Hg2SBrCl (space group C2/m) was studied in r2SCAN+rVV10, where its energy above hull equals 65 meV/atom, its cohesive energy equals 1.96 eV/atom, its density equals 6.47 g/cm³ and its formation energy with spin-orbit coupling equals -0.492 eV/atom.
Within DFT (r2SCAN), Cs2TlRhCl6 (space group Fm-3m) is found to have a volume of 30.4 Å³/atom.
Cs4Au7Sn2 (space group R-3m) was studied in DFT (r2SCAN), where its electrons per atom (filled shells, Sn 5p) equals 3.1 and its band centre from the Fermi level (filled shells, Sn 5p) equals -2.83 eV.
fcc Ag(100)/cubic TaN(100) was studied in r2SCAN+rVV10, where its work of separation equals 1.56 J/m², its shortest distance across equals 2.41 Å and its contact potential equals 1.16 eV.